Simulation summary

According to rVV10, trigonal ZrHf2SSe5 [P3m1] has a unit cell volume of 228.1 Å³ and a number of atoms in the cell of 9.

At the PBE level, hexagonal FeBC [P6_3mc] shows a unit cell volume (6 atoms) of 48.33 Å³.